Calculated properties

r2SCAN+rVV10 run on hexagonal LaZn5(0001)/monoclinic Te2O5(001) interface finished: shortest interatomic distance across the interface = 2.04 angstrom, interface dipole barrier = -1.40 eV
r2SCAN+rVV10 run on hexagonal Ru(10-10)/tetragonal Ba2ZrO4(001) interface finished: shortest interatomic distance across the interface = 2.13 angstrom, interface dipole barrier = 3.52 eV
r2SCAN+rVV10 run on C49 ZrSi2(021)/orthorhombic BaCu2Se2(101) interface finished: shortest interatomic distance across the interface = 2.27 angstrom, interface dipole barrier = 0.61 eV
r2SCAN+rVV10 run on cubic Laves phase HfMo2(110)/cubic TiPtSn(110) interface finished: shortest interatomic distance across the interface = 2.61 angstrom, interface dipole barrier = -0.42 eV